At the r2SCAN and HSE06 level, monoclinic Gd<sub>3</sub>Lu<sub>13</sub>O<sub>24</sub> (C2) shows a static ε<sub>r</sub> of 12.8.